Within r²SCAN, K2NiP2 [Cmcm] is found to have a cell volume V of 501.4 Å³, a number of atoms in the cell of 20 and a volume per atom of 25.07 Å³. Within MACE-MPA-0 (machine-learned potential), orthorhombic perovskite MgTiO3 [Pnma] is found to have a volume of the unit cell (20 atoms) of 202.8 Å³. LaPdPt [Cmcm] was studied in r²SCAN, where its unit cell volume equals 252.1 Å³ and its number of formula units Z equals 4. Within GGA-PBE, Ca5Ni2B3N5 [P4mm] is found to have a volume of the conventional unit cell of 199.7 Å³ and a number of atoms in the cell of 15. Within r²SCAN, Hg2SSe [P3m1] is found to have a cell volume V of 111.6 Å³ and a number of formula units Z of 1. ScGaAl2O6 [Cm] was studied in r²SCAN, where its conventional cell volume (Z = 2) equals 210.6 Å³. Within r²SCAN+rVV10, TlIn(BO3)2 [R-3] is found to have a unit cell volume (hexagonal axes) of 326.7 Å³, a number of atoms in the cell of 30 and a volume per atom of 10.89 Å³. LiNbO3 [C2/m] was studied in GGA-PBEsol, where its unit cell volume equals 238.6 Å³, its number of atoms in the cell equals 20 and its volume per atom equals 11.93 Å³. Within r²SCAN, Co2CuAl3 [Cmmm] is found to have a unit-cell volume of 141.4 Å³, a number of formula units Z of 2 and a volume per atom of 11.78 Å³. Within MACE-MPA-0 (machine-learned potential), Sn2BiTaO6 [Amm2] is found to have a volume of the conventional unit cell of 352.2 Å³ and a number of formula units Z of 2. Nb3VS6 [P6322] was studied in r²SCAN, where its cell volume equals 356.0 Å³, its number of atoms in the cell equals 20 and its volume per atom equals 17.80 Å³. ZnMn3O2Cl4 [C2] was studied in r²SCAN+U+rVV10, where its unit-cell volume (40 atoms) equals 706.4 Å³ and its volume per atom equals 17.66 Å³.